Computed values

r²SCAN fit to orders run on Pb2ScOsO6 in C2/m, No. 12, transition: Néel finished: molecular-field Néel point (fit to ordered spin states) = 197 K, paramagnetic Curie temperature θ_p by total-energy mapping of magnetic orders = -515 K, magnon bandwidth W from a fit to the energies of magnetic configurations = 61 meV, magnon velocity v_m by energy-mapping analysis = 37.3 km s⁻¹